{"formula": "AuTa4C2As", "sg": "P-6m2, No. 187", "xc": "DFT (r2SCAN)", "energy above the convex hull [meV per atom]": 35, "cohesive energy (E_coh) [eV/atom]": 7.24, "total DOS at the Fermi energy [per eV per atom]": 0.25, "Sommerfeld parameter γ from the bare DOS at EF [mJ/(mol K²)]": 4.80, "ρ [g/cc]": 14.61, "heat of formation with spin-orbit effects included [eV/atom]": -0.574}